Simulation summary

hybrid DFT (HSE06) predicts that Al_i^{0} in Al4Sb3P (space group P-43m, no. 215) (32-atom supercell) (remark: doubtful) has a net spin moment of the cell of 0.250 μB and a largest spin moment on one atom of 0.006 μB. r2SCAN+rVV10 predicts that V_Si^{0} (site 1 of 3) in Ca2CoPt3Si4 (calcium cobalt platinum silicide) (space group P-4m2, no. 115) (30-atom supercell) (remark: doubtful) has a net spin moment of the cell of 2.612 μB. DFT-PBEsol gives V_H^{0} in perovskite CsCaH3 (40-atom supercell) a net spin moment of the cell of 1 μB and a largest spin moment on one atom of 0.032 μB.